Computed values

According to r2SCAN meta-GGA, t-ZrO2 has a shear modulus (VRH average) of 73.48 GPa, a Young's modulus E in the Hill approximation of 195.3 GPa, a c11 of 378.6 GPa, a c12 of 227.9 GPa, a c13 of 64.75 GPa and a c33 of 303.4 GPa. In experiments on it, the Young's modulus is 205 GPa (298 K, partially stabilised with 3 mol% Y2O3). In experiments on ZrO2 (baddeleyite, P21/c), the shear modulus is 97 GPa.
According to PET-MAD-S 1.6 (machine-learned potential), hexagonal CsBrF2 in P63/mmc (using the CsIF2 cell parameters) has a shear modulus (VRH average) of 2.10 GPa, a Young's modulus E in the Hill approximation of 5.93 GPa, a c11 of 18.09 GPa, a c12 of 8.62 GPa, a c13 of 8.20 GPa and a c33 of 18.50 GPa.
At the BLYP level, tetragonal SnSi6C in P-42m shows a shear modulus (VRH average) of 55.48 GPa, a Young's modulus E in the Hill approximation of 134.3 GPa, a c11 of 138.3 GPa, a c12 of 50.44 GPa, a c13 of 46.84 GPa and a c33 of 131.5 GPa.
At the PET-OMat-S (machine-learned potential) level, rhombohedral WTa2HfC3 in R3m shows a shear modulus (VRH average) of 142.9 GPa, a Young's modulus E in the Hill approximation of 362.6 GPa, a c11 of 484.1 GPa, a c12 of 145.9 GPa, a c13 of 152.2 GPa and a c33 of 484.5 GPa.
At the DFT (PBEsol) level, In5Ga2As7 in I-4m2 shows a shear modulus (VRH average) of 29.42 GPa, a Young's modulus E in the Hill approximation of 75.60 GPa, a c11 of 103.1 GPa, a c12 of 26.58 GPa, a c13 of 45.59 GPa and a c33 of 85.45 GPa.
At the PET-OMat-S (machine-learned potential) level, rhombohedral Ga4InPSb4 in R3m shows a shear modulus (VRH average) of 24.93 GPa, a Young's modulus E in the Hill approximation of 63.05 GPa, a c11 of 78.87 GPa, a c12 of 28.14 GPa, a c13 of 23.92 GPa and a c33 of 92.56 GPa.
At the SevenNet-0 (machine-learned potential) level, NbTi4N5 in I4/mmm shows a shear modulus (VRH average) of 119.7 GPa, a Young's modulus E in the Hill approximation of 316.2 GPa, a c11 of 454.5 GPa, a c12 of 306.7 GPa, a c13 of 127.1 GPa and a c33 of 615.7 GPa.
At the PET-MAD-S 1.6 (machine-learned potential) level, K4IBrCl2F4 in Amm2 shows a shear modulus (VRH average) of 7.62 GPa, a Young's modulus E in the Hill approximation of 20.55 GPa, a highest Gamma-point phonon wavenumber of the calculated cell of 355.7 1/cm, a ΔH_mix relative to K2BrClF2 (I4mm) and K2IClF2 (I4mm) of -2.224 meV per atom, a Poisson's ratio (Hill) of 0.348 and a longitudinal wave speed c_L in a polycrystal of 3.336 km s⁻¹.
At the PET-OMat-S (machine-learned potential) level, orthorhombic Pd2CoTi3Ge3 in Amm2 shows a shear modulus (VRH average) of 62.80 GPa, a Young's modulus E in the Hill approximation of 165.3 GPa, a Poisson's ratio (Hill) of 0.316, a longitudinal wave speed c_L in a polycrystal of 5.506 km s⁻¹, a polycrystalline transverse sound velocity of 2.856 km s⁻¹ and a Debye temperature (elastic) of 384.4 K.
At the r2SCAN meta-GGA level, tetragonal In2MgSe4 in P-42m shows a shear modulus (VRH average) of 17.59 GPa, a Young's modulus E in the Hill approximation of 45.19 GPa, a c11 of 50.96 GPa, a c12 of 34.09 GPa and a c13 of 25.98 GPa.
According to PET-MAD-S 1.6 (machine-learned potential), tetragonal Al8Ge in I4/mmm has a shear modulus (VRH average) of 24.64 GPa, a Young's modulus E in the Hill approximation of 67.14 GPa, a c11 of 116.8 GPa, a c12 of 59.71 GPa, a c13 of 68.39 GPa and a c33 of 105.5 GPa.
At the MACE-MPA-0 (machine-learned potential) level, HgCd3STe3 in P3m1 shows a shear modulus (VRH average) of 12.33 GPa, a Young's modulus E in the Hill approximation of 33.15 GPa, a c11 of 53.69 GPa, a c12 of 29.79 GPa, a c13 of 23.12 GPa and a c33 of 60.19 GPa.